DFT results

Within r²SCAN, MgCd2ZnO4 in Imma, orthorhombic is found to have a ΔE_hull of 77 meV atom⁻¹, a cohesive energy (E_coh) of 3.79 eV per atom and a theoretical density of 6.98 g cm⁻³.
RbAgTc2O8 in C2/m, monoclinic was studied in r²SCAN, where its electron effective mass m* equals 4.10 m₀.
Within r²SCAN, Mg2PN3(010) in Cmc21, orthorhombic (terminated by N over Mg2P) is found to have an outward relaxation of surface N atoms relative to the slab center of -0.08 angstrom.
MnSn2O2Br2 in C2/m, monoclinic was studied in r²SCAN+U+rVV10, where its ΔE_hull equals 7 meV atom⁻¹, its theoretical density equals 5.38 g cm⁻³ and its spin-orbit-corrected formation energy per atom equals -1.376 eV per atom.
hexagonal Laves phase MgIr2 was studied in r²SCAN, where its ρ (I ∥ a) at room temperature equals 35 micro-ohm cm and its resistivity ρc at room temperature equals 41 micro-ohm cm.
Within r²SCAN, In3Al2P3N2 in R3m is found to have an average volume per atom of 19.2 A^3/atom.
CsCuNpSe3 in Cmcm, orthorhombic was studied in HSE06, where its theoretical Eg (direct) equals 2.02 eV.
Ca3Cu2Zn2P4 in P-3m1, trigonal was studied in HSE06, where its electronic contribution to the dielectric constant equals 9.48, its n equals 3.08, its Δn equals 0.182, its reflectance in the transparent region below the gap equals 0.260 and its electronic polarizability equals 36.1 Å³ per formula unit.